Calculated properties

ScSb3STe5 (No. 160) | r2SCAN+rVV10 | cell volume (hexagonal axes, Z = 3): 909.1 Å³
LuRhF6 (No. 148) | BLYP | unit cell volume (hexagonal axes, Z = 3): 371.5 Å³
SrPbSb2O8 (No. 2) | r2SCAN | cell volume: 160.8 Å³ | number of atoms in the cell: 12
zinc-blende CdTe (F-43m) | r2SCAN | volume of the conventional unit cell (8 atoms): 282.0 Å³
Tl2Sn2TaO5 (No. 14) | r2SCAN | cell volume V (80 atoms): 1424 Å³ | volume per atom: 17.80 Å³
CdSeO4 (No. 216) | r2SCAN | unit cell volume: 652.3 Å³ | number of formula units Z: 4
TiCuAl6 (No. 225) | HSE06 | unit-cell volume: 489.4 Å³ | number of atoms in the cell: 32 | volume per atom: 15.29 Å³
Cs2Ag2CrTe4 (No. 12) | HSE12s | unit cell volume (18 atoms): 594.4 Å³
AlGa3P2AsSb (No. 25) | PBEsol+D3(BJ)-ATM+SOC | unit-cell volume: 177.1 Å³ | number of formula units Z: 1 | volume per atom: 22.14 Å³
SrYMg4Ir2 (Amm2) | r2SCAN | volume of the conventional unit cell: 360.5 Å³ | number of atoms in the cell: 16
Mg3PdGa (No. 59) | PET-MAD-S 1.6 (machine-learned potential) | unit-cell volume: 187.4 Å³ | number of atoms in the cell: 10
LiCoNiGe (No. 216) | OFR2 | cell volume V: 172.1 Å³ | number of formula units Z: 4 | volume per atom: 10.75 Å³